Simulation summary

compound  space group  case  method  remark  result
V3Zn6Al2Ga  C2/m  -1.5% biaxial strain in the (001) plane  PBEsol+DMFT  -  electronic heat capacity coefficient γ 13.42 mJ/(mol K²)
Ba2Sr(BO3)2  C2/m  -  r²SCAN  -  isochoric heat capacity (50 K) 51 J/(mol K); isochoric heat capacity (100 K) 110 J/(mol K); isochoric heat capacity (200 K) 165 J/(mol K); isochoric heat capacity (298 K) 195 J/(mol K); isochoric heat capacity (600 K) 241 J/(mol K); isochoric heat capacity (1000 K) 261 J/(mol K)
C10H8CoN6O4S2  P-1  -  r2SCAN+rVV10  -  vibrational entropy (50 K) 43 J/(mol K); vibrational entropy (100 K) 127 J/(mol K); vibrational entropy (200 K) 270 J/(mol K); vibrational entropy (298 K) 394 J/(mol K); vibrational entropy (600 K) 707 J/(mol K); vibrational entropy (1000 K) 1011 J/(mol K)
CsBe4As3  P4/mmm  -  GGA-PBEsol  -  lowest optical phonon at the zone centre (negative if imaginary) 59.77 cm⁻¹; mean linear thermal expansion coefficient at 300 K 16.10 10⁻⁶/K; thermal expansion coefficient across the c axis at 300 K 13.52 10⁻⁶/K; thermal expansion coefficient along the c axis at 300 K 21.27 10⁻⁶/K; mean Grüneisen parameter at 300 K 1.218; heat capacity at constant pressure at 300 K 172.72 J/(mol K)
amorphous HfOxNy (N/(N+O) = 0.39)  -  -  r2SCAN+rVV10  a learned potential made the glass  vibrational entropy at 300 K 2.49 k_B per atom; zero-point energy 67.6 meV/atom
Sr3Mg2Al7  R-3m  -  r²SCAN  -  energy above hull 13 meV/atom; cohesive energy 3.06 eV/atom; states at Fermi level 0.40 per eV per atom; unenhanced Sommerfeld coefficient 11.4 mJ/(mol K²); density 3.00 g/cm³
amorphous GeO2/Al2O3-doped SiO2 (16.1 mol% GeO2 and 7.5 mol% Al2O3)  -  -  r2SCAN+rVV10  a learned potential made the glass  vibrational entropy at 300 K 1.79 k_B per atom; zero-point energy 99.1 meV/atom
amorphous SiO2-ZnO (35 mol% ZnO, balance SiO2)  -  -  r2SCAN+rVV10  a learned potential made the glass  vibrational entropy at 300 K 2.06 k_B per atom; zero-point energy 92.1 meV/atom
Hf4CuP  P4/mcc  -  r²SCAN  -  energy above hull 60 meV/atom; cohesive energy 6.03 eV/atom; states at Fermi level 0.79 per eV per atom; unenhanced Sommerfeld coefficient 11.16 mJ/(mol K²); density 12.39 g/cm³; formation energy with spin-orbit coupling -0.574 eV/atom
Sc2AgGa3  Fmmm  -  r²SCAN  -  energy above hull 12 meV/atom; cohesive energy 3.79 eV/atom; states at Fermi level 0.55 per eV per atom; unenhanced Sommerfeld coefficient 7.80 mJ/(mol K²); density 6.23 g/cm³
CrB6H16  P-1  -  r2SCAN+rVV10  -  vibrational entropy (50 K) 21 J/(mol K); vibrational entropy (100 K) 60 J/(mol K); vibrational entropy (200 K) 133 J/(mol K); vibrational entropy (298 K) 200 J/(mol K); vibrational entropy (600 K) 391 J/(mol K); vibrational entropy (1000 K) 596 J/(mol K)
ZrFeB4  Cmmm  -  r²SCAN  -  energy above hull 0.0 meV/atom; cohesive energy 6.49 eV/atom; states at Fermi level 0.20 per eV per atom; unenhanced Sommerfeld coefficient 2.82 mJ/(mol K²); density 5.98 g/cm³